Simulation summary

[DFT (r2SCAN)] cubic Al2 B1 Fe6 in Fm-3m: energy above the convex hull = 151 meV/atom, cohesion energy = 4.68 eV atom⁻¹, D(EF) = 0.80 per eV per atom, unenhanced Sommerfeld coefficient γ = 17.01 mJ/(mol K²), ρ_calc = 6.28 g cm⁻³
[DFT (r2SCAN)] monoclinic Ce5 La1 N6 in C2/m: energy above the convex hull = 4 meV/atom, cohesion energy = 6.05 eV atom⁻¹, D(EF) = 0.88 per eV per atom, unenhanced Sommerfeld coefficient γ = 24.8 mJ/(mol K²), ρ_calc = 7.65 g cm⁻³
[DFT (r2SCAN)] monoclinic Al5 Ti1 Zn2 in C2/m: energy above the convex hull = 60 meV/atom, cohesion energy = 3.36 eV atom⁻¹, D(EF) = 0.30 per eV per atom, unenhanced Sommerfeld coefficient γ = 5.68 mJ/(mol K²), ρ_calc = 4.11 g cm⁻³
[PBEsol+DMFT] ZrTiN2 in C2/m: γel = 4.808 mJ/(mol K²)
[DFT (r2SCAN)] Ni2In3 with Bi on 6 of 12 In sites (remark: it fails the test of stability): relative volume of formation = -12.3 %, heat of formation = 0.00539 eV/atom, energy relative to the lowest-energy decomposition products = 0.13 eV/atom
[PBEsol+DMFT] monoclinic In3 Rh4 Sc1 in C2/m: γel = 8.864 mJ/(mol K²)
[DFT (r2SCAN)] orthorhombic Au5 Cu6 Pd1 in Immm: energy above the convex hull = 0.0 meV/atom, cohesion energy = 3.80 eV atom⁻¹, D(EF) = 0.24 per eV per atom, unenhanced Sommerfeld coefficient γ = 6.8 mJ/(mol K²), ρ_calc = 14.26 g cm⁻³, energy of formation including the spin-orbit interaction = -0.101 eV atom⁻¹
[DFT (r2SCAN)] hexagonal Ni2 Y1 Zn3 in P6/mmm: energy above the convex hull = 0.0 meV/atom, cohesion energy = 3.38 eV atom⁻¹, D(EF) = 0.56 per eV per atom, unenhanced Sommerfeld coefficient γ = 7.92 mJ/(mol K²), ρ_calc = 7.41 g cm⁻³
[r2SCAN+rVV10] tetragonal Bi2 Ga1 Sr1 in P4/nmm: energy above the convex hull = 90 meV/atom, cohesion energy = 2.99 eV atom⁻¹, D(EF) = 0.31 per eV per atom, unenhanced Sommerfeld coefficient γ = 2.92 mJ/(mol K²), ρ_calc = 7.89 g cm⁻³, energy of formation including the spin-orbit interaction = -0.457 eV atom⁻¹
[PBEsol+DMFT] tetragonal Fe5 Ta4 Ti1 in P4/mmm, (001)-plane biaxial strain: +1.2%: γel = 74.81 mJ/(mol K²)
[DFT (r2SCAN)] triclinic Ba2 O9 P2 Te1 in P-1: molar heat capacity at constant volume at 50 K = 62 J/(mol K), molar heat capacity at constant volume at 100 K = 126 J/(mol K), molar heat capacity at constant volume at 200 K = 202 J/(mol K), molar heat capacity at constant volume at 298 K = 246 J/(mol K), molar heat capacity at constant volume at 600 K = 309 J/(mol K), molar heat capacity at constant volume at 1000 K = 333 J/(mol K)
[DFT (r2SCAN)] hexagonal Al1 Cu1 Yb1 in P-62m: energy above the convex hull = 1 meV/atom, cohesion energy = 3.56 eV atom⁻¹, D(EF) = 0.98 per eV per atom, unenhanced Sommerfeld coefficient γ = 6.96 mJ/(mol K²), ρ_calc = 7.81 g cm⁻³, energy of formation including the spin-orbit interaction = -0.412 eV atom⁻¹ [experimental value: Sommerfeld coefficient = 260.1 mJ/(mol K²)]
[DFT (r2SCAN)] orthorhombic La1 O1 S1 in Cmce: vibrational entropy S_vib at T = 50 K = 6.6 J/(mol K), vibrational entropy S_vib at T = 100 K = 24.0 J/(mol K), vibrational entropy S_vib at T = 200 K = 57.0 J/(mol K), vibrational entropy S_vib at T = 298 K = 81.6 J/(mol K), vibrational entropy S_vib at T = 600 K = 130.5 J/(mol K), vibrational entropy S_vib at T = 1000 K = 167.7 J/(mol K)
[DFT (r2SCAN)] hexagonal Ga1 In3 Zr5 in P6_3/mcm, temperature: 2210, phases: both: ΔH_fus at 2210 K (AIMD) = 295.2 kJ/mol, ΔV/Vs (solid → liquid, 2210 K, AIMD) = 6.5 %, ρ_melt at T = 2210 K from ab initio MD = 6.39 g cm⁻³, mean atomic diffusivity D in the liquid phase (AIMD, 2210 K) = 3.4 10⁻⁵ cm²/s, electronic DOS at the Fermi energy in the molten state at 2210 K (DFT-MD) = 0.93 per eV and atom, volume of the crystal at 2210 K from ab initio molecular dynamics = 23.60 A^3/atom
[DFT (r2SCAN)] Ni5Al3 with Sb on 2 of 9 Al sites (remark: it fails the test of stability): relative volume of formation = -13.62 %, heat of formation = -0.4185 eV/atom, energy relative to the lowest-energy decomposition products = 0.0675 eV/atom
[DFT (r2SCAN)] orthorhombic La2 Pd1 Pt1 Sn4 in Amm2: energy above the convex hull = 8 meV/atom, cohesion energy = 4.73 eV atom⁻¹, D(EF) = 0.42 per eV per atom, unenhanced Sommerfeld coefficient γ = 7.84 mJ/(mol K²), ρ_calc = 8.62 g cm⁻³, energy of formation including the spin-orbit interaction = -0.885 eV atom⁻¹
[DFT (r2SCAN)] hexagonal C2 Nb4 P1 Sn1 in P-6m2: energy above the convex hull = 13 meV/atom, cohesion energy = 6.65 eV atom⁻¹, D(EF) = 0.43 per eV per atom, unenhanced Sommerfeld coefficient γ = 8.00 mJ/(mol K²), ρ_calc = 7.64 g cm⁻³, energy of formation including the spin-orbit interaction = -0.696 eV atom⁻¹
[PBEsol+DMFT] W3MoC2Si2 in P3m1: γel = 10.744 mJ/(mol K²)
[DFT (r2SCAN)] tetragonal Al1 Ba1 In3 in I4mm: energy above the convex hull = 1 meV/atom, cohesion energy = 3.02 eV atom⁻¹, D(EF) = 0.20 per eV per atom, unenhanced Sommerfeld coefficient γ = 2.30 mJ/(mol K²), ρ_calc = 5.96 g cm⁻³
[r2SCAN+U] triclinic Cs3 Mo6 O38 P10 in P-1: energy above the convex hull = 0.0 meV/atom, D(EF) = 0.07 per eV per atom, unenhanced Sommerfeld coefficient γ = 8.5 mJ/(mol K²), ρ_calc = 3.69 g cm⁻³
[DFT (r2SCAN)] Co2ZnGa in P4/mmm: energy above the convex hull = 57 meV/atom, cohesion energy = 3.51 eV atom⁻¹, D(EF) = 0.53 per eV per atom, unenhanced Sommerfeld coefficient γ = 5.00 mJ/(mol K²), ρ_calc = 8.93 g cm⁻³
[DFT (r2SCAN)] Lu2SiO5 in P21/c: vibrational entropy S_vib at T = 50 K = 11.2 J/(mol K), vibrational entropy S_vib at T = 100 K = 40.0 J/(mol K), vibrational entropy S_vib at T = 200 K = 100.0 J/(mol K), vibrational entropy S_vib at T = 298 K = 151.2 J/(mol K), vibrational entropy S_vib at T = 600 K = 265.6 J/(mol K), vibrational entropy S_vib at T = 1000 K = 361.6 J/(mol K)
[r2SCAN+rVV10] monoclinic Br6 Gd1 Na3 in P2_1/c: molar heat capacity at constant volume at 50 K = 133 J/(mol K), molar heat capacity at constant volume at 100 K = 203 J/(mol K), molar heat capacity at constant volume at 200 K = 236 J/(mol K), molar heat capacity at constant volume at 298 K = 243 J/(mol K), molar heat capacity at constant volume at 600 K = 248 J/(mol K), molar heat capacity at constant volume at 1000 K = 249 J/(mol K)
[r2SCAN+U] rhombohedral Cr2 Mo1 O6 V1 in R3: molar heat capacity at constant volume at 50 K = 12 J/(mol K), molar heat capacity at constant volume at 100 K = 53 J/(mol K), molar heat capacity at constant volume at 200 K = 137 J/(mol K), molar heat capacity at constant volume at 298 K = 183 J/(mol K), molar heat capacity at constant volume at 600 K = 230 J/(mol K), molar heat capacity at constant volume at 1000 K = 242 J/(mol K)